Calculated properties

| Crystal | Symmetry | Functional | Result |
|---|---|---|---|
| potassium graphite (C8K) | - | r2SCAN meta-GGA | principal EFG component Vzz at the K site -3.03 ×10²¹ V/m²; asymmetry parameter η of the K EFG tensor 0.04; K quadrupolar coupling magnitude 4.42 MHz; highest zero-field quadrupole resonance frequency of the K nuclei 2.21 MHz |
| monoclinic Ag3AlY | P21/m | r2SCAN meta-GGA | principal EFG component Vzz at the Y site -2.45 ×10²¹ V/m²; asymmetry parameter η of the Y EFG tensor 0.28; principal EFG component Vzz at the Al site -1.05 ×10²¹ V/m²; asymmetry parameter η of the Al EFG tensor 0.09; Al quadrupolar coupling magnitude 3.72 MHz; highest zero-field quadrupole resonance frequency of the Al nuclei 1.11 MHz |
| monoclinic Au4SrZn | C2/m | r2SCAN meta-GGA | principal EFG component Vzz at the Sr site -2.74 ×10²¹ V/m²; asymmetry parameter η of the Sr EFG tensor 0.56; Sr quadrupolar coupling magnitude 20.2 MHz; highest zero-field quadrupole resonance frequency of the Sr nuclei 3.27 MHz; principal EFG component Vzz at the Zn site -2.44 ×10²¹ V/m²; asymmetry parameter η of the Zn EFG tensor 0.76 |
| SrPdTe | P63/mmc | r2SCAN+rVV10 | principal EFG component Vzz at the Sr site -0.073 ×10²¹ V/m²; asymmetry parameter η of the Sr EFG tensor 0.00; Sr quadrupolar coupling magnitude 0.538 MHz; highest zero-field quadrupole resonance frequency of the Sr nuclei 0.090 MHz; principal EFG component Vzz at the Te site -16.4 ×10²¹ V/m²; asymmetry parameter η of the Te EFG tensor 0.00 |
| tetragonal CuGa2LaRh | I-4m2 | r2SCAN meta-GGA | principal EFG component Vzz at the La site -5.39 ×10²¹ V/m²; asymmetry parameter η of the La EFG tensor 0.00; La quadrupolar coupling magnitude 26.8 MHz; highest zero-field quadrupole resonance frequency of the La nuclei 5.75 MHz; principal EFG component Vzz at the Cu site 1.16 ×10²¹ V/m²; asymmetry parameter η of the Cu EFG tensor 0.00 |
| tetragonal ordered Mg0.8Zn0.2Cu | P4/mmm | r2SCAN meta-GGA | principal EFG component Vzz at the Zn site -0.03 ×10²¹ V/m² |
| tetragonal FeO3SSr2 | P4/nmm | r2SCAN meta-GGA | principal EFG component Vzz at the Fe site -1.63 ×10²¹ V/m²; asymmetry parameter η of the Fe EFG tensor 0.00; principal EFG component Vzz at the S site 13.9 ×10²¹ V/m²; asymmetry parameter η of the S EFG tensor 0.00; S quadrupolar coupling magnitude 23.4 MHz; highest zero-field quadrupole resonance frequency of the S nuclei 11.7 MHz |
| tetragonal ordered SrIn3.5Ga0.5 | P-4m2 | r2SCAN meta-GGA | principal EFG component Vzz at the Sr site 1.35 ×10²¹ V/m²; asymmetry parameter η of the Sr EFG tensor 0.12; Sr quadrupolar coupling magnitude 9.96 MHz; highest zero-field quadrupole resonance frequency of the Sr nuclei 1.66 MHz; principal EFG component Vzz at the Ga site -6.00 ×10²¹ V/m²; asymmetry parameter η of the Ga EFG tensor 0.00 |
| Hf2Rh5Sb | Pbam | r2SCAN meta-GGA | principal EFG component Vzz at the Hf site -7.67 ×10²¹ V/m²; asymmetry parameter η of the Hf EFG tensor 0.33; Hf quadrupolar coupling magnitude 625 MHz; highest zero-field quadrupole resonance frequency of the Hf nuclei 133 MHz; principal EFG component Vzz at the Sb site 11.1 ×10²¹ V/m²; asymmetry parameter η of the Sb EFG tensor 0.37 |
| monoclinic ordered Y3SiTe0.5Se1.5 | C2/m | r2SCAN+rVV10 | principal EFG component Vzz at the Si site 0.26 ×10²¹ V/m²; asymmetry parameter η of the Si EFG tensor 0.08; principal EFG component Vzz at the Te site 2.75 ×10²¹ V/m²; asymmetry parameter η of the Te EFG tensor 0.69 |
| Al2TeO6 | P42/mnm | r2SCAN meta-GGA | principal EFG component Vzz at the Al site -0.69 ×10²¹ V/m²; asymmetry parameter η of the Al EFG tensor 0.14; Al quadrupolar coupling magnitude 2.43 MHz; highest zero-field quadrupole resonance frequency of the Al nuclei 0.727 MHz; principal EFG component Vzz at the Te site 4.28 ×10²¹ V/m²; asymmetry parameter η of the Te EFG tensor 0.74 |
| Cu2CoO3 | Pmmn | r2SCAN+U | principal EFG component Vzz at the Cu site -6.10 ×10²¹ V/m²; asymmetry parameter η of the Cu EFG tensor 0.32; Cu quadrupolar coupling magnitude 32.4 MHz; highest zero-field quadrupole resonance frequency of the Cu nuclei 16.5 MHz; principal EFG component Vzz at the Co site -8.21 ×10²¹ V/m²; asymmetry parameter η of the Co EFG tensor 0.15 |
| monoclinic AsGaSbSr2 | P21/m | r2SCAN+rVV10 | principal EFG component Vzz at the Ga site -4.71 ×10²¹ V/m²; asymmetry parameter η of the Ga EFG tensor 0.12; Ga quadrupolar coupling magnitude 19.5 MHz; highest zero-field quadrupole resonance frequency of the Ga nuclei 9.76 MHz; principal EFG component Vzz at the Sb site -15.5 ×10²¹ V/m²; asymmetry parameter η of the Sb EFG tensor 0.96 |
| orthorhombic MnNaO2 | - | r2SCAN+U | principal EFG component Vzz at the Na site 0.96 ×10²¹ V/m²; asymmetry parameter η of the Na EFG tensor 0.91; Na quadrupolar coupling magnitude 2.42 MHz; highest zero-field quadrupole resonance frequency of the Na nuclei 1.37 MHz; principal EFG component Vzz at the Mn site -2.87 ×10²¹ V/m²; asymmetry parameter η of the Mn EFG tensor 0.69 |
| Sr2UO2N2 | I4/mmm | r2SCAN meta-GGA | principal EFG component Vzz at the Sr site -9.27 ×10²¹ V/m²; asymmetry parameter η of the Sr EFG tensor 0.00; Sr quadrupolar coupling magnitude 68.4 MHz; highest zero-field quadrupole resonance frequency of the Sr nuclei 11.4 MHz; principal EFG component Vzz at the U site -12.8 ×10²¹ V/m²; asymmetry parameter η of the U EFG tensor 0.00 |
| monoclinic RbVF4·2H2O | C2/c | r2SCAN+U | principal EFG component Vzz at the Rb site 4.07 ×10²¹ V/m²; asymmetry parameter η of the Rb EFG tensor 0.32; Rb quadrupolar coupling magnitude 13.1 MHz; highest zero-field quadrupole resonance frequency of the Rb nuclei 6.68 MHz; principal EFG component Vzz at the V site -8.42 ×10²¹ V/m²; asymmetry parameter η of the V EFG tensor 0.06 |
| monoclinic Te4ThTl4 | C2/m | r2SCAN+rVV10 | principal EFG component Vzz at the Th site 8.21 ×10²¹ V/m²; asymmetry parameter η of the Th EFG tensor 0.95; Th quadrupolar coupling magnitude 618 MHz; highest zero-field quadrupole resonance frequency of the Th nuclei 165 MHz |
| triclinic CoLa4Si | P-1 | r2SCAN meta-GGA | principal EFG component Vzz at the Co site 10.5 ×10²¹ V/m²; asymmetry parameter η of the Co EFG tensor 0.36; Co quadrupolar coupling magnitude 106 MHz; highest zero-field quadrupole resonance frequency of the Co nuclei 22.5 MHz; principal EFG component Vzz at the Si site 2.03 ×10²¹ V/m²; asymmetry parameter η of the Si EFG tensor 0.41 |
| orthorhombic CsI4Sn | Cmcm | r2SCAN+rVV10 | principal EFG component Vzz at the Cs site 1.38 ×10²¹ V/m²; asymmetry parameter η of the Cs EFG tensor 0.56; Cs quadrupolar coupling magnitude 0.114 MHz; highest zero-field quadrupole resonance frequency of the Cs nuclei 0.024 MHz; principal EFG component Vzz at the Sn site 11.5 ×10²¹ V/m²; asymmetry parameter η of the Sn EFG tensor 0.07 |
| orthorhombic Bi2InNaRb2 | Ibam | r2SCAN+rVV10 | principal EFG component Vzz at the Bi site -53.7 ×10²¹ V/m²; asymmetry parameter η of the Bi EFG tensor 0.07; Bi quadrupolar coupling magnitude 548 MHz; highest zero-field quadrupole resonance frequency of the Bi nuclei 91.3 MHz |
| hexagonal Ni6PtV | P-6m2 | r2SCAN meta-GGA | principal EFG component Vzz at the V site -1.27 ×10²¹ V/m²; asymmetry parameter η of the V EFG tensor 0.00; V quadrupolar coupling magnitude 1.59 MHz; highest zero-field quadrupole resonance frequency of the V nuclei 0.341 MHz |
| tetragonal Ge6Rh4Sr | I-42m | r2SCAN meta-GGA | principal EFG component Vzz at the Sr site 8.30 ×10²¹ V/m²; asymmetry parameter η of the Sr EFG tensor 0.00; Sr quadrupolar coupling magnitude 61.2 MHz; highest zero-field quadrupole resonance frequency of the Sr nuclei 10.2 MHz; principal EFG component Vzz at the Rh site 5.69 ×10²¹ V/m²; asymmetry parameter η of the Rh EFG tensor 0.70 |
| ErCu4Au | F-43m | r2SCAN meta-GGA | principal EFG component Vzz at the Er site 0.00 ×10²¹ V/m²; principal EFG component Vzz at the Cu site -3.81 ×10²¹ V/m²; asymmetry parameter η of the Cu EFG tensor 0.00; Cu quadrupolar coupling magnitude 20.2 MHz; highest zero-field quadrupole resonance frequency of the Cu nuclei 10.1 MHz; principal EFG component Vzz at the Au site 0.00 ×10²¹ V/m² |
| monoclinic CrGeRbSe3 | P21/m | r2SCAN+rVV10 | principal EFG component Vzz at the Rb site -4.82 ×10²¹ V/m²; asymmetry parameter η of the Rb EFG tensor 0.58; Rb quadrupolar coupling magnitude 15.6 MHz; highest zero-field quadrupole resonance frequency of the Rb nuclei 8.20 MHz; principal EFG component Vzz at the Cr site 0.57 ×10²¹ V/m²; asymmetry parameter η of the Cr EFG tensor 0.10 |